Calculated properties

| Crystal | Symmetry | System | Method | Remark | Result |
|---|---|---|---|---|---|
| K2AgU3Se8 | Cm | - | r2SCAN+rVV10 | - | μ_0M_s 0.13 T; degree of spin polarisation at the Fermi energy 100 % |
| Al2GeTe | I-42d | p-type transport | HSE06 + SOC | - | Seebeck coefficient S at T = 900 K and doping concentration 1e+18 cm⁻³ 654 uV/K; Seebeck coefficient S at T = 900 K and doping concentration 1e+19 cm⁻³ 457 uV/K; Seebeck coefficient S at T = 900 K and doping concentration 1e+20 cm⁻³ 270 uV/K; Seebeck coefficient S at T = 900 K and doping concentration 1e+21 cm⁻³ 117 uV/K |
| Y2MgCu9 | R-3m | - | r2SCAN meta-GGA | - | intraband plasma frequency 3.90 eV; v_F,rms 4.32 ×10⁵ m/s; product of resistivity and mean free path 15.3 ×10⁻¹⁶ Ω m²; lowest Drude plasma frequency 3.75 eV; largest intraband plasma frequency 4.17 eV; ρλ product along the best axis 13.7 ×10⁻¹⁶ Ω m² |
| Mn3Ru | Fm-3m | (1 0 0) face | r2SCAN meta-GGA | - | surface energy γ 2.01 J/m^2 |
| Ag2CdSiS4 | Pmn21 | - | r2SCAN meta-GGA | - | elastic compliance S11 at 0 K 20.9 1/TPa; elastic compliance S22 at 0 K 22.8 1/TPa; elastic compliance S33 at 0 K 14.5 1/TPa; elastic compliance S12 at 0 K -10.3 1/TPa; elastic compliance S13 at 0 K -3.07 1/TPa; elastic compliance S23 at 0 K -7.26 1/TPa |
| Fe5Cu2Ni | R-3m | - | MACE-MPA-0 (machine-learned potential) | - | lowest zone-centre optic mode frequency (negative when imaginary) 91.02 cm⁻¹ |
| orthorhombic perovskite magnesium metagermanate | - | - | PBEsol+D3(BJ) | doubtful | directionally averaged hole effective mass (harmonic mean) 1.376 mₑ |
| RbCuICl6 | C2 | - | HSE06 hybrid DFT | - | largest sphere-integrated Cu moment magnitude 0.63 μB |
| AmPt | Cmcm | - | r2SCAN meta-GGA | - | 450 nm reflectance 47 %; 550 nm reflectance 47 %; 633 nm reflectance 47 %; 650 nm reflectance 47 % |
| BiSb3S6 | P21/m | - | r2SCAN+rVV10 | - | number of electrons in occupied 3p states per S atom 4.6; centroid of the occupied S 3p PDOS (E_VBM = 0) -2.71 eV |
| NaCa3RuO6 | R-3c | - | r2SCAN and HSE06 | - | static dielectric constant ε_0 16.1 |
| Li2SnBr6 | P-31m | - | HSE06+D3(BJ) | doubtful: it includes the strain energy of another functional's geometry | heat of formation -1.38 eV/atom |
| ZrSnTe | P4/nmm | - | PET-OMAD-S (machine-learned potential) | without LO-TO splitting | highest phonon wavenumber at q = 0 (without LO–TO splitting) 208 cm⁻¹ |
| Pd8B2Sb | C2/m | - | r2SCAN meta-GGA | - | Pd–B nearest-neighbor distance 2.25 angstrom; Pd–Sb nearest-neighbor distance 2.66 angstrom |
| TiAu4Zn | C2/m | - | r2SCAN meta-GGA | - | C44 64.8 GPa; C55 41.6 GPa; C66 69.9 GPa; C15 -5.3 GPa; C25 -9.7 GPa; C35 21.9 GPa |
| copper germanium selenide (Cu2GeSe3) | Cc | vacancy on the Cu sublattice (V_Cu), at (0.01, 0.25, 0.5) on Wyckoff site 4a, growth optimized to form this defect | r2SCAN with HSE06 band edges | further charges may be stable | ΔE_f(q = -1) with the Fermi energy at the VBM 0.53 eV |
| wurtzite zinc(II) oxide | P63mc | F–H defect pair (F_O–H_i) | HSE06 hybrid DFT | - | total magnetisation (charge state 0) 0 μB |
| Y8Sn5Ge | I-4 | 119Sn Mössbauer spectroscopy | r2SCAN meta-GGA | - | mean isomer shift δ with respect to CaSnO3 or SnO2 1.83 mm/s |
| Ba2MnSe2F2 | P-4m2 | - | r2SCAN meta-GGA | - | number of electrons in occupied 2p states per F atom 5.7; centroid of the occupied F 2p PDOS (E_VBM = 0) -4.58 eV |
| D03 triiron silicide | - | (2 1 0) face | r2SCAN meta-GGA | - | surface energy γ 2.26 J/m^2 |
| Mg2Al4Si5O18 | P1 | - | r2SCAN meta-GGA | - | theoretical E_g 5.18 eV |
| Ba3MgTc2O9 | P-3m1 | - | r2SCAN meta-GGA | - | formation energy relative to the convex hull 0.0 meV atom⁻¹; cohesive energy per atom 5.61 eV/atom; crystallographic density D_x 6.55 g/cc |
| Co2(TeO3)F2 | Pnma | temperature: 300 K | r2SCAN+U | - | phonon frequency at 50% of cumulative κ_lat (grain size 100 nm) 67 cm⁻¹; phonon frequency at 90% of cumulative κ_lat (grain size 100 nm) 203 cm⁻¹ |
| CuPN2 | I-42d | - | HSE06 hybrid DFT | - | theoretical E_g 3.29 eV |